## Mo3Bi (#139)
r2SCAN+rVV10 results
unit cell volume: 320.2 Å³
number of formula units Z: 4

## CoNiPd2 (#187)
DFT-PBEsol results
unit cell volume (8 atoms): 102.1 Å³

## CaCo2AsP (I4mm)
MACE-MPA-0 (machine-learned potential) results
remark: doubtful: it relaxed to a cell whose proportions differ from the given one's by over 8%
unit cell volume: 160.3 Å³
number of formula units Z: 2

## Ni2BO4 (#227)
DFT-r2SCAN results
unit cell volume: 446.3 Å³
number of atoms in the cell: 56